| Formula | Space group | Theory | Spin-only magnetisation [T] |
|---|---|---|---|
| TiCo6P4 | P-6m2, No. 187 | r2SCAN with spin–orbit coupling | 0.38 |